Within r²SCAN, Li2PtCu [#216] is found to have a conventional cell volume (16 atoms) of 207.7 Å³.

Within r²SCAN, Cs2MgAuAs [#129] is found to have a conventional cell volume of 362.9 Å³ and a number of formula units Z of 2.

Mo2CSi [P63/mmc] was studied in HSE, where its cell volume V (Z = 2) equals 100.8 Å³.

hcp metallic silver [#194] was studied in r²SCAN, where its conventional cell volume equals 34.58 Å³ and its number of atoms in the cell equals 2.

Within GGA-PBEsol, Hf5ZrS2 [C2] is found to have a cell volume of 324.2 Å³ and a number of atoms in the cell of 16.

Within GGA-PBEsol, Ti3CoSi4 [#6] is found to have a cell volume (Z = 1) of 109.5 Å³.

Within PET-OMAD-S (machine-learned potential), In4AlP2As3 [R3m] is found to have a conventional cell volume (hexagonal axes) of 779.4 Å³ and a number of atoms in the cell of 30.

Zr3Sc3Ru2Au4 [#139] was studied in HSE, where its volume of the unit cell equals 448.9 Å³ and its number of atoms in the cell equals 24.